Simulation summary

Compound	Space group	Functional	Remark	Result
Ag2MgO2	P-1	r2SCAN+rVV10	-	magnetic moment 0.00 μB/formula unit
Ta2MnAl3	R-3m, No. 166	r²SCAN	-	total magnetic moment per formula unit 0.00 μB
SrEuNi4P4	P4/mmm, No. 123	r²SCAN	-	total magnetic moment 0.00 μB per formula unit
TaVReS6	P1, No. 1	r2SCAN+rVV10	-	total magnetic moment per formula unit 0.00 μB
ZnGa2SiN4	Pmn2_1, No. 31	r²SCAN	-	net moment 0.00 μB/formula unit
Rb2Ag2Zn	Immm	r²SCAN	-	magnetic moment per formula unit 0.00 μB
double perovskite La2MnFeO6	P2_1/c, No. 14	r2SCAN+U	-	magnetic moment per formula unit 0.00 μB
BaIrZn3	Imma, No. 74	r²SCAN	-	total magnetic moment 0.00 μB per formula unit
K2HgI4	P2_1, No. 4	r2SCAN+rVV10	-	total spin moment per formula unit 0.00 μB
Nb7O11	P-4m2	r²SCAN	-	total spin moment 0.00 μB per formula unit
Cs4VSe4	P-42_1c, No. 114	r²SCAN	the magnetic order is undecided	magnetic moment 1.00 μB/formula unit
Ba2Cu(AsO4)2	C2/m, No. 12	r²SCAN	-	total spin moment per formula unit 0.00 μB